compound & space group & system & observed & theory & result \\
\hline
LuBiO₄ & C2/c & - & - & PBE & crystallographic density Dx 9.41 g/cm3; decomposition energy ΔEd (compound minus competing phases) 23 meV/atom; cohesive energy 5.15 eV/atom \\
Fe2NiP6 & Pnnm & - & - & PBE & crystallographic density Dx 5.01 g/cm3; decomposition energy ΔEd (compound minus competing phases) 15 meV/atom; cohesive energy 4.44 eV/atom \\
zinc-blende aluminum phosphide & F4̄3m & - & density = 2.4 g/cm³ (cubic, 300 K), a = 5.431 Å (cubic) & PBEsol & crystallographic density Dx 2.353 g/cm3; mean NN distance 2.368 Å; a 5.469 Å; mean Al-site bond distance (CN = 4) 2.368 Å \\
CuSO₄ (copper sulfate) & P1̄ & - & CuSO4 (Pnma): cohesive energy = 2385.2 kJ/mol (298 K); CuSO4 (chalcocyanite, Pnma): density = 3.902 g/cm³ (synthetic, from X-ray cell) & r2SCAN & crystallographic density Dx 3.46 g/cm3; decomposition energy ΔEd (compound minus competing phases) 13 meV/atom; cohesive energy 4.24 eV/atom \\
SrRe₂P₂ & I4/mmm & - & - & r2SCAN & crystallographic density Dx 9.08 g/cm3; decomposition energy ΔEd (compound minus competing phases) 111 meV/atom; cohesive energy 5.30 eV/atom; N(EF) 0.67 per eV per atom \\
BiGaO₃ & P6₃ & - & - & r2SCAN & crystallographic density Dx 7.62 g/cm3; cohesive energy 4.29 eV/atom \\
Ba₄Fe₄O₁₁ & Amm2 & - & - & r²SCAN+U & crystallographic density Dx 5.82 g/cm3; decomposition energy ΔEd (compound minus competing phases) 2 meV/atom \\
PbSn₂SeI₄ & I4/mcm & - & - & r²SCAN+rVV10 & crystallographic density Dx 6.49 g/cm3; cohesive energy 2.81 eV/atom \\
Ca₂Pt₉B₆ & R3̄m & - & - & r2SCAN & crystallographic density Dx 12.37 g/cm3; cohesive energy 5.91 eV/atom; N(EF) 0.22 per eV per atom \\
CdPd₂F₆ & P2₁2₁2 & - & - & r2SCAN & crystallographic density Dx 5.78 g/cm3; decomposition energy ΔEd (compound minus competing phases) 41 meV/atom; cohesive energy 3.35 eV/atom \\
B2 TiRu & - & ε_biax = -0.5% in the (001) plane & - & PBEsol & crystallographic density Dx 8.811 g/cm3; mean NN distance 2.632 Å; smallest first-neighbour distance of titanium 2.632 Å; maximum distance from Ti to its first-shell neighbors 2.632 Å; strain component in the direction normal to (001) 0.327 % \\
Ga₃Pt & Pm3̄n & - & - & PBEsol & crystallographic density Dx 10.82 g/cm3; mean NN distance 2.568 Å; a 4.988 Å; mean Ga-site bond distance (CN = 14) 2.898 Å \\
MoZn3 & Pm-3m & - & - & r2SCAN & crystallographic density Dx 8.66 g/cm3; decomposition energy ΔEd (compound minus competing phases) -43 meV/atom; cohesive energy 2.59 eV/atom; N(EF) 0.21 per eV per atom \\
Mg₂Nb₃Si₃ & P6₃/mcm & - & - & PBE & crystallographic density Dx 5.22 g/cm3; decomposition energy ΔEd (compound minus competing phases) 233 meV/atom; cohesive energy 4.95 eV/atom; N(EF) 0.56 per eV per atom \\
VBeSi & P6₃/mmc & - & - & r2SCAN & crystallographic density Dx 4.31 g/cm3; cohesive energy 4.62 eV/atom; N(EF) 0.53 per eV per atom \\
CsAuO & I4/mmm & - & CsAuO (tetragonal, KAgO type, I-4): density = 7.26 g/cm³ (directly measured density) & PBE & crystallographic density Dx 6.75 g/cm3; decomposition energy ΔEd (compound minus competing phases) -74 meV/atom; cohesive energy 3.15 eV/atom \\
CsCl-type VFe & - & ε_biax = -1% in the (001) plane & - & PBEsol & crystallographic density Dx 7.800 g/cm3; mean NN distance 2.454 Å; smallest first-neighbour distance of iron 2.454 Å; maximum distance from Fe to its first-shell neighbors 2.454 Å; strain component in the direction normal to (001) 1.446 % \\
NH₄ICl₂ & P4̄2₁m & - & - & r²SCAN+D4 & crystallographic density Dx 2.42 g/cm3; decomposition energy ΔEd (compound minus competing phases) 14 meV/atom \\
TbCuGa & Pnma & - & - & PBE & crystallographic density Dx 8.38 g/cm3; decomposition energy ΔEd (compound minus competing phases) -29 meV/atom; N(EF) 0.62 per eV per atom \\
MgNi2O4 & I41/amd & - & - & r²SCAN+U & crystallographic density Dx 4.90 g/cm3 \\
LuCuSe₂ & P2₁/c & - & LuCuSe2 (trigonal, P-3): density = 7.35 g/cm³ (X-ray) & r²SCAN+rVV10 & crystallographic density Dx 8.22 g/cm3; decomposition energy ΔEd (compound minus competing phases) 39 meV/atom; cohesive energy 4.86 eV/atom \\
LiZn₂ReN₄ & Pmn2₁ & - & - & PBE & crystallographic density Dx 6.36 g/cm3; decomposition energy ΔEd (compound minus competing phases) -64 meV/atom; cohesive energy 4.34 eV/atom \\
KNaMgTe2 & Pbcm & - & - & PBE & crystallographic density Dx 3.21 g/cm3; decomposition energy ΔEd (compound minus competing phases) 6 meV/atom; cohesive energy 2.64 eV/atom \\
Cs2HfSe2S & Cmcm & - & - & r2SCAN & crystallographic density Dx 4.79 g/cm3; cohesive energy 4.27 eV/atom \\